Computed values

Compound & Space group & System & Functional & Remark & Result \\
\hline
cobalt diselenide (100) (CoSe2) & C2/m, no. 12 & 8.8 Å thick & PBEsol+DMFT & - & γ$_{el}$ 10.995 mJ/(mol K²) \\
GeMoO5 & P-1 & - & PET-MAD, harmonic, on a structure that the potential relaxed and DFT didn't & - & MLIP ratio of the top to the bottom of the first phonon gap (1 if gapless) 1; zero-point energy from a machine-learned potential 77.2 meV atom⁻¹; vibrational entropy at 298 K from a machine-learning potential 116.2 J/(mol K) \\
Sc2MgIr5B2 & P4/mbm & - & r²SCAN & - & energy above the hull (EAH) 0.0 meV atom⁻¹; cohesive energy 6.63 eV per atom; electronic density of states at the Fermi level N(E$_{F}$) 0.31 per eV per atom; band-structure Sommerfeld coefficient γ$_{band}$ 7.3 mJ/(mol K²); ρ 13.45 g/cc; E$_{form}$ (SOC) -0.837 eV per atom \\
AgAlSe2 & P42/m & - & r2SCAN+rVV10 & - & C$_{V}$,m at 50 K 41.2 J/(mol K); C$_{V}$,m at 100 K 64.0 J/(mol K); C$_{V}$,m at 200 K 85.2 J/(mol K); C$_{V}$,m at 298 K 92.4 J/(mol K); C$_{V}$,m at 600 K 97.6 J/(mol K); C$_{V}$,m at 1000 K 99.2 J/(mol K) \\
InCuCoSc & F-43m, no. 216 & - & r²SCAN & - & energy above the hull (EAH) 46 meV atom⁻¹; cohesive energy 4.04 eV per atom; electronic density of states at the Fermi level N(E$_{F}$) 0.43 per eV per atom; band-structure Sommerfeld coefficient γ$_{band}$ 4.00 mJ/(mol K²); ρ 7.32 g/cc \\
NbCo2B2 & P21/m & - & r²SCAN & - & energy above the hull (EAH) 69 meV atom⁻¹; cohesive energy 6.08 eV per atom; electronic density of states at the Fermi level N(E$_{F}$) 0.44 per eV per atom; band-structure Sommerfeld coefficient γ$_{band}$ 5.15 mJ/(mol K²); ρ 8.00 g/cc \\
ZnErRbTe$_{3}$ & Cmcm, no. 63 & - & r2SCAN+rVV10 & - & C$_{V}$,m at 50 K 82.8 J/(mol K); C$_{V}$,m at 100 K 124.8 J/(mol K); C$_{V}$,m at 200 K 142.8 J/(mol K); C$_{V}$,m at 298 K 146.4 J/(mol K); C$_{V}$,m at 600 K 148.8 J/(mol K); C$_{V}$,m at 1000 K 149.4 J/(mol K) \\
Al$_{2}$Pd$_{7}$Ca$_{3}$ & R-3m, no. 166 & - & r²SCAN & - & energy above the hull (EAH) 0.0 meV atom⁻¹; cohesive energy 4.32 eV per atom; electronic density of states at the Fermi level N(E$_{F}$) 0.35 per eV per atom; band-structure Sommerfeld coefficient γ$_{band}$ 9.8 mJ/(mol K²); ρ 6.92 g/cc \\
CrW$_{3}$V$_{3}$ & P-1, no. 2 & - & r²SCAN & - & energy above the hull (EAH) 64 meV atom⁻¹; cohesive energy 5.92 eV per atom; electronic density of states at the Fermi level N(E$_{F}$) 0.69 per eV per atom; band-structure Sommerfeld coefficient γ$_{band}$ 11.41 mJ/(mol K²); ρ 12.7 g/cc; E$_{form}$ (SOC) 0.003 eV per atom \\
CaSr$_{2}$S$_{3}$ & P-3m1, no. 164 & - & r²SCAN & - & third-law entropy at 298.15 K 191.16 J/(mol K) \\
LiRhCu6 & P-6m2 & - & r²SCAN & - & energy above the hull (EAH) 20 meV atom⁻¹; cohesive energy 3.83 eV per atom; electronic density of states at the Fermi level N(E$_{F}$) 0.43 per eV per atom; band-structure Sommerfeld coefficient γ$_{band}$ 8.16 mJ/(mol K²); ρ 8.54 g/cc \\
Zn$_{3}$PdIr$_{2}$Zr$_{3}$ & P-62m, no. 189 & - & r²SCAN & - & energy above the hull (EAH) 11 meV atom⁻¹; cohesive energy 5.16 eV per atom; electronic density of states at the Fermi level N(E$_{F}$) 0.63 per eV per atom; band-structure Sommerfeld coefficient γ$_{band}$ 13.41 mJ/(mol K²); ρ 10.39 g/cc; E$_{form}$ (SOC) -0.728 eV per atom \\
melt-quenched amorphous iron-tantalum-boron (65 at.% Fe, 10 at.% Ta and 25 at.% B) & - & - & r²SCAN & a learned potential made the glass & lattice vibrational entropy at 300 K 2.98 k_B per atom; zero point energy E$_{ZP}$ 50.6 meV atom⁻¹ \\
PbSnNb$_{10}$ & C2/m, no. 12 & uniaxial strain ε = -1.5% along [100] & PBEsol+DMFT & - & γ$_{el}$ 28.33 mJ/(mol K²) \\
Mg3Rh2In & Cmmm & - & r²SCAN & - & energy above the hull (EAH) 86 meV atom⁻¹; cohesive energy 3.45 eV per atom; electronic density of states at the Fermi level N(E$_{F}$) 0.40 per eV per atom; band-structure Sommerfeld coefficient γ$_{band}$ 5.64 mJ/(mol K²); ρ 6.42 g/cc \\
MoGeO$_{2}$ & R-3m, no. 166 & - & PBEsol+DMFT & - & γ$_{el}$ 3.276 mJ/(mol K²) \\
K2UZrS4 & P2/m & - & r²SCAN & - & energy above the hull (EAH) 29 meV atom⁻¹; cohesive energy 4.84 eV per atom; electronic density of states at the Fermi level N(E$_{F}$) 0.46 per eV per atom; band-structure Sommerfeld coefficient γ$_{band}$ 8.80 mJ/(mol K²); ρ 4.53 g/cc; E$_{form}$ (SOC) -1.754 eV per atom \\
Mg$_{4}$P$_{6}$N$_{12}$Se & I-43m, no. 217 & - & r²SCAN & - & C$_{V}$,m at 50 K 28 J/(mol K); C$_{V}$,m at 100 K 101 J/(mol K); C$_{V}$,m at 200 K 239 J/(mol K); C$_{V}$,m at 298 K 336 J/(mol K); C$_{V}$,m at 600 K 481 J/(mol K); C$_{V}$,m at 1000 K 536 J/(mol K) \\
InPd$_{2}$Ge & P2$_{1}$/m, no. 11 & - & r²SCAN & - & energy above the hull (EAH) 53 meV atom⁻¹; cohesive energy 4.07 eV per atom; electronic density of states at the Fermi level N(E$_{F}$) 0.40 per eV per atom; band-structure Sommerfeld coefficient γ$_{band}$ 3.80 mJ/(mol K²); ρ 9.14 g/cc \\
HfCu4Zn5 & P4/mmm & - & r²SCAN & - & energy above the hull (EAH) 46 meV atom⁻¹; cohesive energy 3.05 eV per atom; electronic density of states at the Fermi level N(E$_{F}$) 0.35 per eV per atom; band-structure Sommerfeld coefficient γ$_{band}$ 8.3 mJ/(mol K²); ρ 9.35 g/cc; E$_{form}$ (SOC) -0.123 eV per atom \\
BiAg$_{4}$Ba$_{2}$As$_{3}$ & P-4m2, no. 115 & - & r2SCAN+rVV10 & - & energy above the hull (EAH) 40 meV atom⁻¹; cohesive energy 3.43 eV per atom; electronic density of states at the Fermi level N(E$_{F}$) 0.27 per eV per atom; band-structure Sommerfeld coefficient γ$_{band}$ 6.3 mJ/(mol K²); ρ 7.77 g/cc; E$_{form}$ (SOC) -0.542 eV per atom \\
Th$_{2}$Ce$_{3}$O$_{9}$ & Cm, no. 8 & - & r2SCAN+U & - & electronic density of states at the Fermi level N(E$_{F}$) 0.73 per eV per atom; band-structure Sommerfeld coefficient γ$_{band}$ 24.1 mJ/(mol K²); ρ 7.87 g/cc; density of states at the Fermi energy including spin-orbit interaction 0.73 per eV per atom \\
Ba2PaNpO6 & Fm-3m & - & r²SCAN & - & energy above the hull (EAH) 48 meV atom⁻¹; cohesive energy 6.61 eV per atom; electronic density of states at the Fermi level N(E$_{F}$) 0.82 per eV per atom; band-structure Sommerfeld coefficient γ$_{band}$ 19.4 mJ/(mol K²); ρ 7.84 g/cc; E$_{form}$ (SOC) -3.425 eV per atom \\
Ru$_{6}$VSi$_{5}$ & Cmmm, no. 65 & - & r²SCAN & - & energy above the hull (EAH) 22 meV atom⁻¹; cohesive energy 6.11 eV per atom; electronic density of states at the Fermi level N(E$_{F}$) 0.11 per eV per atom; band-structure Sommerfeld coefficient γ$_{band}$ 3.1 mJ/(mol K²); ρ 8.82 g/cc \\